Calculations on Ni2PtZn (P4/mmm) with r²SCAN yield an energy above the ground-state hull of 58 meV/atom, an atomisation energy per atom of 4.37 eV/atom, a total density of states (TDOS) at EF of 0.63 per eV per atom, a Sommerfeld parameter γ from the bare DOS at EF of 5.92 mJ/(mol K²), a ρ of 12.64 g/cc and a SOC-corrected formation energy of -0.250 eV/atom. With r²SCAN, we obtain for Sc3Se (Pnma) an energy above the ground-state hull of 24 meV/atom, an atomisation energy per atom of 4.55 eV/atom, a total density of states (TDOS) at EF of 0.27 per eV per atom, a Sommerfeld parameter γ from the bare DOS at EF of 2.56 mJ/(mol K²) and a ρ of 4.06 g/cc.